formula & space group & method & C_abs/V of a small sphere in water (400–700 nm) [μm²/μm³] & C_abs/V of a small sphere in water (700–1350 nm) [μm²/μm³] \\
\hline
AuSn₂ & Pnnm & DFT (r2SCAN) & 8.9 & 3.4 \\